At the r2SCAN meta-GGA level, InSn4Bi [C2/m] shows a field gradient Vzz (In) of 7.79 ×10²¹ V/m², a field gradient's asymmetry (In) of 0.70, a quadrupole coupling size (In) of 145 MHz, a highest NQR line (In) of 23.2 MHz, a field gradient Vzz (Bi) of 13.4 ×10²¹ V/m² and a field gradient's asymmetry (Bi) of 0.29.
At the r2SCAN meta-GGA level, scheelite-type O4SmV (at 300 K) shows a lattice thermal conductivity (a) of 7.2 W/(m K), a lattice thermal conductivity (b) of 7.2 W/(m K) and a lattice thermal conductivity (c) of 5.8 W/(m K).